First-principles data

We ran r2SCAN on CaBi₃O₁₃P₃ [P2₁/m] and found that its CBM effective mass is 1.70 m0. We ran r2SCAN+rVV10 on Ca2NiCu [R3m] and found that its volume per atom is 25.2 Å^3/atom.